Formula & Space group & Functional & Remark & Magnetic moment per formula unit [μB] \\
\hline
KRbCd2Ru2Cl12 & C2 & DFT-PBEsol & another spin order may be lower & 2.00 \\
Ta2AlC MAX phase & P63/mmc & DFT (r2SCAN) & - & 0.00 \\
CoNi2Cu & R3m & r2SCAN+rVV10 & - & 3.08 \\
rocksalt stannous telluride & Fm-3m & r2SCAN+rVV10 & - & 0.00 \\
LaScGeTe & P42/mmc & DFT (r2SCAN) & - & 0.00 \\
MoVSe2Te2 & Pm & DFT (r2SCAN) & another spin order may be lower & 0.84 \\
Y2CoOs3Si4 & P-4m2 & DFT (r2SCAN) & - & 0.00 \\
Zr3Pd4Bi4 & I-42m & DFT (r2SCAN) & - & 0.00 \\